Crystal, Symmetry, Functional, Remark, Highest zone-center phonon [cm⁻¹]
In₆Ba₄O₁₃, "Iba2, orthorhombic", r2SCAN meta-GGA, without LO-TO splitting, 730